Simulation summary

[MACE-MPA-0 (machine-learned potential)] LiNO3 in R-3c: conventional cell volume (hexagonal axes, Z = 6) = 310.4 Å³
[r2SCAN] Zn2Si2AsP3 in C2: volume of the unit cell = 312.2 Å³, number of atoms in the cell = 16
[r2SCAN] pyrite-type silicon diphosphide: cell volume V (12 atoms) = 187.7 Å³
[r2SCAN+rVV10] Cd1 Hg4 O5 in C2: unit cell volume = 297.2 Å³, number of formula units Z = 2